{"compound": "inverse spinel NFO", "space_group": "Imma", "system": "temperature: 300", "method": "Boltzmann equation in the hybrid HSE06", "average fractional linewidth Γ/ω at room temperature from the HSE06 phonon BTE [%]": 1.39, "off-diagonal fraction κ_OD/κ_L at room temperature from phonon Boltzmann transport at the HSE06 level [%]": 1.80}